rock salt PuP by r2SCAN → Pu atomic magnetic moment μ(Pu) 4.69 μB, P atomic magnetic moment μ(P) -0.19 μB [lab value: ordered moment = 0.77 μB (NaCl type, for Pu, neutron diffraction)]
Al3.778Bi0.222C3 in R-3m, random alloy by r2SCAN (remark: The cell didn't keep the structure that is given, since its atoms moved up to 1.0 Å from their sites, so its values are those of a distorted form) → enthalpy of formation 0.0 eV atom⁻¹
beta-B2O3 in Cmc21 by r2SCAN (remark: signs depend on the cell's orientation) → r13 Pockels coefficient 0.42 pm/V, r33 Pockels coefficient -0.39 pm/V, r51 Pockels coefficient 0.35 pm/V, r23 Pockels coefficient 0.19 pm/V, r42 Pockels coefficient 0.18 pm/V
Li4MoO5 in P-1, holes by HSE06 + spin-orbit coupling → Seebeck coefficient at room temperature and a carrier concentration of 1e+18 cm⁻³ 750 μV K⁻¹, Seebeck coefficient at room temperature and a carrier concentration of 1e+19 cm⁻³ 552 μV K⁻¹, Seebeck coefficient at room temperature and a carrier concentration of 1e+20 cm⁻³ 355 μV K⁻¹, Seebeck coefficient at room temperature and a carrier concentration of 1e+21 cm⁻³ 163 μV K⁻¹
K2CaThSe4 in P2/m, at 600 K by r²SCAN+rVV10 → median group speed of heat-carrying modes in the direction of best heat conduction 1.4 km/s, median relaxation time τ of the heat carriers in the direction of maximum thermal conductivity 5.3 ps
NbMo in Imm2 by PET-OMAD-S (machine-learned potential) → enthalpy of formation -0.1 eV atom⁻¹
CdZn3Se3Te in Cm, +1.5% uniaxial strain along [001] by PBEsol (remark: without LO-TO splitting) → highest optical phonon frequency at Γ 201 cm⁻¹
magnesium mercury zinc sulfide MgHgZn2S4 in I-42m, no. 121, electrons in the conduction band by r²SCAN + spin-orbit coupling → Seebeck coefficient at 900 K and a carrier concentration of 1e+18 cm⁻³ -443 μV K⁻¹, Seebeck coefficient at 900 K and a carrier concentration of 1e+19 cm⁻³ -250 μV K⁻¹, Seebeck coefficient at 900 K and a carrier concentration of 1e+20 cm⁻³ -95 μV K⁻¹
4H SiC(11-20)/Cu2ZnGeS4(001) by r²SCAN+rVV10 → work of separation (WoS) 1.21 J/m^2, shortest interatomic distance across the interface 1.92 angstrom, interfacial dipole shift 1.21 eV
Ba4RhNBr2 in P2/m by r²SCAN+rVV10 → barium 5p occupation number per atom 6.0, centroid of the occupied Ba 5p PDOS (E_VBM = 0) -13.02 eV, rhodium 4d occupation number per atom 9.1, centroid of the occupied Rh 4d PDOS (E_VBM = 0) -1.06 eV, nitrogen 2p occupation number per atom 4.7, centroid of the occupied N 2p PDOS (E_VBM = 0) -0.74 eV
Y-Ni-Zn compound Y2NiZn5 in Cmcm, no. 63 by r2SCAN → interband ε_2 at 0.5 eV 104, interband ε_2 at 0.75 eV 85, interband ε_2 at 1 eV 56, interband ε_2 at 1.25 eV 39, interband ε_2 at 1.5 eV 22, interband ε_2 at 2 eV 14
NiPSe in Pmn21, no. 31 by r2SCAN → interband ε_2 at 0.5 eV 46, interband ε_2 at 0.75 eV 28, interband ε_2 at 1 eV 21, interband ε_2 at 1.25 eV 15, interband ε_2 at 1.5 eV 15, interband ε_2 at 2 eV 15
Mg-Cr-Rh-In compound MgCrRh4In2 in P4/mmm, no. 123 by r2SCAN → plasma frequency ω_p 2.11 eV, r.m.s. Fermi speed 1.88 ×10⁵ m/s, λ × ρ_0 25.8 ×10⁻¹⁶ Ω m², minimum plasma frequency 2.09 eV, maximum plasma energy ħω_p 2.13 eV, resistivity–mean free path product along the best axis 25.8 ×10⁻¹⁶ Ω m²
rhodium oxide Rh2O3 in R-3c, no. 167, T = 300 K by r2SCAN → lattice contribution to the thermal conductivity 67 W/mK, isotopically pure lattice thermal conductivity 67 W/mK, lattice thermal conductivity of a polycrystal with 100 nm grains 26 W/mK, lattice thermal diffusivity (D_lat) 24 mm²/s, heat capacity at constant volume (C_v) 2.81 MJ/(m³ K), heat-capacity-weighted mean anharmonic linewidth relative to frequency (%) 0.40
SrLa2In2 in P4/mbm by r2SCAN → mean atoms-in-molecules (AIM) basin volume for Sr 27.0 Å³, mean atoms-in-molecules (AIM) basin volume for La 30.9 Å³, mean atoms-in-molecules (AIM) basin volume for In 43.8 Å³
C9H10ClFO2S in P-1, no. 2 by r²SCAN+rVV10 → ΔE(VB1–VB2) 0.05 eV
Mg2InSbN4 in Pmn21 by HSE06 → ε_∞ 5.12, refractive index 2.26, birefringence 0.118, R (below E_g) 0.150, α_e 15.4 Å³ per formula unit
chalcopyrite AgInS2 in I-42d, no. 122, electrons in the conduction band by r²SCAN + spin-orbit coupling (remark: The undoped crystal's own electrons and holes change the coefficient by 10 μV/K or more up to 10¹⁸ per cm³ at 900 K, and the second set's often at heavier doping and lower temperature too. Those values hang on the gap, and on giving electrons and holes the same relaxation time. r2SCAN usually makes a gap too narrow. HSE06 gives these bands a gap of 1.48 eV) → Seebeck coefficient at 600 K and a carrier concentration of 1e+18 cm⁻³ -336 μV K⁻¹, Seebeck coefficient at 600 K and a carrier concentration of 1e+19 cm⁻³ -158 μV K⁻¹, Seebeck coefficient at 600 K and a carrier concentration of 1e+20 cm⁻³ -53 μV K⁻¹
L12 FePt3 in Pm-3m, at 300 K by r2SCAN → median mean free path (MFP) of heat-conducting phonons 14 nm, median heat-carrier speed 1.9 km/s, thermal-conductivity-weighted median phonon lifetime 6.2 ps
lead zirconium titanium oxide Pb2ZrTiO6 in R3m, no. 160, ruthenium interstitial defect (Ru(i)) by HSE06 (remark: further charges may be stable) → emission FWHM at room temperature for hole capture in charge state +1 0.47 eV
lead mercury magnesium telluride PbHg2MgTe4 in R3m, no. 160 by r2SCAN → enthalpy of formation -0.4 eV atom⁻¹
MgPd2PtO6 in Cmmm, at 600 K by r2SCAN → lattice contribution to the thermal conductivity 11 W/mK, isotopically pure lattice thermal conductivity 11 W/mK, lattice thermal conductivity of a polycrystal with 100 nm grains 6.9 W/mK, lattice thermal diffusivity (D_lat) 3.1 mm²/s, heat capacity at constant volume (C_v) 3.43 MJ/(m³ K), heat-capacity-weighted mean anharmonic linewidth relative to frequency (%) 2.7
magnesium cadmium zinc sulfide Mg2CdZnS4 in R3m, no. 160 by PBEsol → lowest ω_opt(Γ) (< 0 if imaginary) 68.13 cm⁻¹, average lattice thermal conductivity at room temperature 1.466 W/mK, κ_L (⊥ c, 300 K) 1.572 W/mK, average lattice thermal conductivity of the isotopically pure crystal at room temperature 1.470 W/mK
I41/a CaZnF4(001) on I-4 Cu2ZnSnS4(001), fit 2 by r²SCAN+rVV10 → work of separation (WoS) 0.699 J/m^2, shortest interatomic distance across the interface 2.08 angstrom, interfacial dipole shift -0.537 eV
palladosilicide (Pd2Si) by r2SCAN → TDDFT reflectance at 58.4 nm 13.8 %, TDDFT reflectance at 30.4 nm 1.46 %, TDDFT absorption depth at 58.4 nm 7.7 nm, TDDFT absorption depth at 30.4 nm 11.9 nm
CsTc(PO4)2 in R-3, no. 148 by r2SCAN → enthalpy of formation -2.2 eV atom⁻¹
lanthanum copper silicide LaCu5Si in C2/m, no. 12 by r2SCAN → average volume per atom 16 Å³/atom
V-Cr-Mo compound V8CrMo3 in C2/m, no. 12 by r2SCAN → density of states N(E) averaged over approximately E_F ± 0.4 eV 1.126 states/eV per atom
BeCuGaS3 in Cm, on the lattice of BeCuGaSe3 by HSE06 → calculated lowest direct bandgap 1.915 eV
Nb6IrAu in Pm-3 by r2SCAN → enthalpy of formation -0.3 eV atom⁻¹
magnesium nickel boride Mg3Ni7B2 in R-3m, no. 166 by r2SCAN → principal EFG component V_zz at the B site -0.79 ×10²¹ V/m², asymmetry parameter η of the B EFG tensor 0.00, magnitude of e²qQ/h at the B site 0.771 MHz, highest nuclear quadrupole resonance frequency of boron 0.385 MHz
La2AuSi in Pmmm by MACE-MPA-0 (machine-learned potential) (remark: doubtful: it relaxed to a cell whose proportions differ from the given one's by over 8%) → C44 19.28 GPa, Poisson's ratio ν_H in the Hill approximation 0.406, polycrystalline longitudinal elastic wave velocity v_l 3.159 km/s, polycrystalline shear wave velocity 1.254 km/s, Θ_D (elastic) 142.1 K